At the r2SCAN+rVV10 level, C3H4N4 [P-1, no. 2] shows a lattice vibrational free energy at 50 K of 205 meV per atom, a lattice vibrational free energy at 100 K of 204 meV per atom, a lattice vibrational free energy at 200 K of 198 meV per atom, a lattice vibrational free energy at 298 K of 189 meV per atom, a lattice vibrational free energy at 600 K of 143 meV per atom and a lattice vibrational free energy at 1000 K of 45 meV per atom.

At the r2SCAN+rVV10 level, C14H12Co3N2O12 [P-1] shows a lattice vibrational free energy at 50 K of 176 meV per atom, a lattice vibrational free energy at 100 K of 175 meV per atom, a lattice vibrational free energy at 200 K of 170 meV per atom, a lattice vibrational free energy at 298 K of 160 meV per atom, a lattice vibrational free energy at 600 K of 108 meV per atom and a lattice vibrational free energy at 1000 K of -2 meV per atom.

At the r2SCAN+U level, MnSc2SnO6 [R3, no. 146] shows a lattice vibrational free energy at 50 K of 65 meV per atom, a lattice vibrational free energy at 100 K of 64 meV per atom, a lattice vibrational free energy at 200 K of 57 meV per atom, a lattice vibrational free energy at 298 K of 42 meV per atom, a lattice vibrational free energy at 600 K of -41 meV per atom and a lattice vibrational free energy at 1000 K of -206 meV per atom.

At the DFT (r2SCAN) level, RuN2 [Pnnm] shows a lattice vibrational free energy at 50 K of 87 meV per atom, a lattice vibrational free energy at 100 K of 86 meV per atom, a lattice vibrational free energy at 200 K of 80 meV per atom, a lattice vibrational free energy at 298 K of 69 meV per atom, a lattice vibrational free energy at 600 K of 1 meV per atom and a lattice vibrational free energy at 1000 K of -141 meV per atom.

According to r2SCAN+U, Sr(VO)2(PO4)2 [Fdd2, no. 43] has a lattice vibrational free energy at 50 K of 88 meV per atom, a lattice vibrational free energy at 100 K of 87 meV per atom, a lattice vibrational free energy at 200 K of 80 meV per atom, a lattice vibrational free energy at 298 K of 67 meV per atom, a lattice vibrational free energy at 600 K of -5 meV per atom and a lattice vibrational free energy at 1000 K of -154 meV per atom.

At the r2SCAN+rVV10 level, Ga2AlTe3 [C2/m, no. 12] shows a lattice vibrational free energy at 50 K of 27 meV per atom, a lattice vibrational free energy at 100 K of 21 meV per atom, a lattice vibrational free energy at 200 K of -3 meV per atom, a lattice vibrational free energy at 298 K of -38 meV per atom, a lattice vibrational free energy at 600 K of -189 meV per atom and a lattice vibrational free energy at 1000 K of -449 meV per atom.

According to DFT (r2SCAN), Mg2Zn3SeS4 [I-4m2, no. 119] has a lattice vibrational free energy at 50 K of 39 meV per atom, a lattice vibrational free energy at 100 K of 36 meV per atom, a lattice vibrational free energy at 200 K of 20 meV per atom, a lattice vibrational free energy at 600 K of -126 meV per atom and a lattice vibrational free energy at 1000 K of -344 meV per atom.

At the r2SCAN+U level, CuFeP2O7 [P1, no. 1] shows a lattice vibrational free energy at 50 K of 87 meV per atom, a lattice vibrational free energy at 100 K of 85 meV per atom, a lattice vibrational free energy at 200 K of 76 meV per atom, a lattice vibrational free energy at 298 K of 60 meV per atom, a lattice vibrational free energy at 600 K of -20 meV per atom and a lattice vibrational free energy at 1000 K of -177 meV per atom.

According to r2SCAN+rVV10, Sr2ZnSbP [P2_1/m, no. 11] has a lattice vibrational free energy at 50 K of 25 meV per atom, a lattice vibrational free energy at 100 K of 19 meV per atom, a lattice vibrational free energy at 200 K of -5 meV per atom, a lattice vibrational free energy at 298 K of -41 meV per atom, a lattice vibrational free energy at 600 K of -194 meV per atom and a lattice vibrational free energy at 1000 K of -456 meV per atom.

According to r2SCAN+rVV10, Hg3AsSe4Br [P6_3mc, no. 186] has a lattice vibrational free energy at 50 K of 19 meV per atom, a lattice vibrational free energy at 100 K of 10 meV per atom, a lattice vibrational free energy at 200 K of -22 meV per atom, a lattice vibrational free energy at 298 K of -65 meV per atom, a lattice vibrational free energy at 600 K of -242 meV per atom and a lattice vibrational free energy at 1000 K of -536 meV per atom.

At the DFT (r2SCAN) level, Ba6PtRu2O12Cl2 [P-3m1, no. 164] shows a lattice vibrational free energy at 50 K of 49 meV per atom, a lattice vibrational free energy at 100 K of 46 meV per atom, a lattice vibrational free energy at 200 K of 29 meV per atom, a lattice vibrational free energy at 298 K of 4 meV per atom, a lattice vibrational free energy at 600 K of -112 meV per atom and a lattice vibrational free energy at 1000 K of -323 meV per atom.

At the DFT (r2SCAN) level, Na2Cu2Si4O11 [P-1, no. 2] shows a lattice vibrational free energy at 50 K of 86 meV per atom, a lattice vibrational free energy at 100 K of 84 meV per atom, a lattice vibrational free energy at 200 K of 76 meV per atom, a lattice vibrational free energy at 298 K of 62 meV per atom, a lattice vibrational free energy at 600 K of -15 meV per atom and a lattice vibrational free energy at 1000 K of -169 meV per atom.

At the r2SCAN+U level, lithiophilite (LiMnPO4) shows a lattice vibrational free energy at 50 K of 83 meV per atom, a lattice vibrational free energy at 100 K of 82 meV per atom, a lattice vibrational free energy at 200 K of 74 meV per atom, a lattice vibrational free energy at 298 K of 60 meV per atom, a lattice vibrational free energy at 600 K of -17 meV per atom and a lattice vibrational free energy at 1000 K of -172 meV per atom.

At the DFT (r2SCAN) level, Li3AuS2 [Ibam, no. 72] shows a lattice vibrational free energy at 50 K of 43 meV per atom, a lattice vibrational free energy at 100 K of 40 meV per atom, a lattice vibrational free energy at 200 K of 26 meV per atom, a lattice vibrational free energy at 298 K of 2 meV per atom, a lattice vibrational free energy at 600 K of -113 meV per atom and a lattice vibrational free energy at 1000 K of -323 meV per atom.

According to DFT (r2SCAN), scheelite-type RbReO4 has a lattice vibrational free energy at 50 K of 63 meV per atom, a lattice vibrational free energy at 100 K of 59 meV per atom, a lattice vibrational free energy at 200 K of 40 meV per atom, a lattice vibrational free energy at 298 K of 13 meV per atom, a lattice vibrational free energy at 600 K of -105 meV per atom and a lattice vibrational free energy at 1000 K of -315 meV per atom.

At the r2SCAN+U level, Mg30NiFeO32 [P4/mmm, no. 123] shows a lattice vibrational free energy at 50 K of 73 meV per atom, a lattice vibrational free energy at 100 K of 73 meV per atom, a lattice vibrational free energy at 200 K of 69 meV per atom, a lattice vibrational free energy at 298 K of 58 meV per atom, a lattice vibrational free energy at 600 K of -10 meV per atom and a lattice vibrational free energy at 1000 K of -156 meV per atom.